Computed values

Compound  Symmetry  Method  Calculated VBM–CBM gap [eV]
AgSnAsTe3  P21/m  DFT-HSE06  0.65
trigonal LiPbCrCl6 (lithium lead chromium chloride)  P-31c, #163  DFT-HSE06  3.13
orthorhombic O2SeSr4Te  Amm2, #38  DFT-HSE06  2.42
trigonal AlCNSi  P3m1, #156  DFT-HSE06  4.42